When iridium(III) sulfide (Ir₂S₃) (Pbcn) is calculated with r²SCAN, the mean on site force constant (Ir) is 324 N/m and the mean on site force constant (S) is 255 N/m.